BaCu2SnS4 (P3121), S 2p3/2 core level; hybrid DFT (HSE06); core-level-to-VBM binding energy difference: 160.94 eV
C₁₂H₁₂F₄O₈Zn (P1̄, #2), holes; r2SCAN + spin-orbit coupling (remark: The holes are so heavy that they may hop rather than move in bands, which the calculation assumes); S at carrier concentration 1e+18 cm⁻³ and T = 900 K: 825 uV/K; S at carrier concentration 1e+19 cm⁻³ and T = 900 K: 627 uV/K; S at carrier concentration 1e+20 cm⁻³ and T = 900 K: 429 uV/K; S at carrier concentration 1e+21 cm⁻³ and T = 900 K: 241 uV/K
K₂PdH₄ (potassium palladium hydride) (I4/mmm, #139); DFT (r2SCAN); Pugh's ratio B/G: 1.95; longitudinal wave speed cL: 3.37 km/s; shear wave velocity: 1.86 km/s; average acoustic velocity: 2.08 km/s; θD: 234 K; minimum lattice thermal conductivity: 0.56 W/(m·K)
PuPb₂ intermetallic (I4₁/amd, #141); DFT (r2SCAN); enthalpy of formation: -0.4 eV/atom
TaNb₂Pd₃ intermetallic (P4/mmm, #123); MACE-MPA-0 (machine-learned potential); enthalpy of formation: -0.3 eV/atom
TiNbGaC (P-6m2); DFT (r2SCAN); shear modulus G: 116 GPa; Young's modulus E: 284 GPa; Poisson's ratio ν: 0.23; calculated density: 6.62 g/cm³; bulk modulus B: 173 GPa; universal anisotropy: 0.06
La₂Rh₃Zn intermetallic (R3̄m, #166); r2SCAN+D3(BJ)-ATM; V/N: 19 A^3/atom
Ni₂Au₈Zn intermetallic (C2/m, #12); DFT (r2SCAN); occupation n_3d per Ni atom: 9.0; centre of gravity of the occupied Ni 3d states with respect to the Fermi energy: -1.04 eV; occupation n_5d per Au atom: 9.7; centre of gravity of the occupied Au 5d states with respect to the Fermi energy: -4.58 eV; occupation n_3d per Zn atom: 10; centre of gravity of the occupied Zn 3d states with respect to the Fermi energy: -7.77 eV
Sr₂NbWN₅ (strontium niobium tungsten nitride) (Cmc2₁, #36); DFT (r2SCAN); Frohlich constant for electrons: 2.53; e⁻ polaron binding energy: 135 meV; electron polaron effective mass: 2.8 m0; hole–LO-phonon Fröhlich coupling αh: 2.55; h⁺ polaron binding energy: 136 meV; hole-polaron mass m_pol: 2.8 m0
δ-AlF₆K₃, holes; HSE06 + spin-orbit coupling (remark: The holes are so heavy that they may hop rather than move in bands, which the calculation assumes); S at carrier concentration 1e+18 cm⁻³ and T = 900 K: 908 uV/K; S at carrier concentration 1e+19 cm⁻³ and T = 900 K: 709 uV/K; S at carrier concentration 1e+20 cm⁻³ and T = 900 K: 511 uV/K; S at carrier concentration 1e+21 cm⁻³ and T = 900 K: 311 uV/K
glassy Ta₀.₇₈Nb₀.₁₂Hf₀.₁O₂.₄₅; r2SCAN+rVV10 (remark: a learned potential made the glass; this method failed its lab check; its conductivities tend to be low); Allen–Feldman thermal conductivity κAF at T = 600 K: 0.795 W/(m·K)
Na2MoOBr5 (I4mm); DD-PBE0 (remark: not the ground state); net magnetization: 0.1 μB/atom